Computed values

monoclinic Br5NaU (space group C2/c) by r2SCAN+U -> electron density of states mass 15 m_e, effective density of conduction states at 300 K 1.4e+21 per cm³, distance to the next conduction band of its spin 0.24 eV, hole density of states mass 16 m_e, effective density of valence states at 300 K 1.6e+21 per cm³, distance to the next valence band of its spin 0.02 eV
trigonal FeFrO8S2 (space group P-3) by r2SCAN+U -> electron density of states mass 12 m_e, effective density of conduction states at 300 K 1e+21 per cm³, distance to the next conduction band of its spin 0.01 eV, hole mass 10 m_e, hole density of states mass 9.7 m_e, effective density of valence states at 300 K 7.6e+20 per cm³
monoclinic AsLaO3 (space group P21/c) by r2SCAN -> electron density of states mass 2.2 m_e, effective density of conduction states at 300 K 8e+19 per cm³, distance to the next conduction band 0.06 eV, hole mass 2.4 m_e, hole density of states mass 6.9 m_e, effective density of valence states at 300 K 4.6e+20 per cm³
triclinic C14H15N3O5S2 (space group P1) by r2SCAN+rVV10 -> electron density of states mass 6.6 m_e, effective density of conduction states at 300 K 4.3e+20 per cm³, distance to the next conduction band 0.15 eV, hole mass 26 m_e, hole density of states mass 14 m_e, effective density of valence states at 300 K 1.3e+21 per cm³
orthorhombic AlGaS3 (space group Pnma) by r2SCAN -> electron density of states mass 1.4 m_e, effective density of conduction states at 300 K 4.4e+19 per cm³, distance to the next conduction band 0.00 eV, hole mass 2.0 m_e, hole density of states mass 3.4 m_e, effective density of valence states at 300 K 1.6e+20 per cm³
triclinic Br8CrCsSn2 (space group P-1) by r2SCAN+U+rVV10 -> electron density of states mass 6.1 m_e, effective density of conduction states at 300 K 3.8e+20 per cm³, distance to the next conduction band of its spin 0.09 eV, hole mass 2.3 m_e, hole density of states mass 3.7 m_e, effective density of valence states at 300 K 1.8e+20 per cm³
orthorhombic Br6Na2Th (space group Pnnm) by r2SCAN+rVV10 -> electron density of states mass 26 m_e, effective density of conduction states at 300 K 3.4e+21 per cm³, distance to the next conduction band 0.00 eV, hole mass 4.5 m_e, hole density of states mass 5.4 m_e, effective density of valence states at 300 K 3.2e+20 per cm³
tetragonal CaO2 (space group I4/mmm) by r2SCAN -> electron density of states mass 3.0 m_e, effective density of conduction states at 300 K 1.3e+20 per cm³, distance to the next conduction band 0.00 eV, hole mass 2.2 m_e, hole density of states mass 7.3 m_e, effective density of valence states at 300 K 5e+20 per cm³
rhombohedral N (space group R-3c) by r2SCAN+rVV10 -> electron density of states mass 11 m_e, effective density of conduction states at 300 K 9.6e+20 per cm³, distance to the next conduction band 0.08 eV, hole mass 8.0 m_e, hole density of states mass 7.2 m_e, effective density of valence states at 300 K 4.9e+20 per cm³
orthorhombic CsF6MoZn (space group Imma) by r2SCAN+U -> electron density of states mass 0.35 m_e, effective density of conduction states at 300 K 5.2e+18 per cm³, distance to the next conduction band of its spin 0.14 eV, distance to the conduction bottom of the other spin 0.19 eV, hole mass 4.2 m_e, hole density of states mass 5.1 m_e
Mn3CrO6 (space group R-3) by r2SCAN+U -> electron density of states mass 2.5 m_e, effective density of conduction states at 300 K 1e+20 per cm³, distance to the next conduction band of its spin 0.13 eV, distance to the conduction bottom of the other spin 1.87 eV, hole mass 4.4 m_e, hole density of states mass 4.5 m_e
trigonal F6KNaRh (space group P312) by r2SCAN -> electron density of states mass 25 m_e, effective density of conduction states at 300 K 3.1e+21 per cm³, distance to the next conduction band of its spin 2.28 eV, hole density of states mass 31 m_e, effective density of valence states at 300 K 4.3e+21 per cm³, distance to the next valence band of its spin 0.01 eV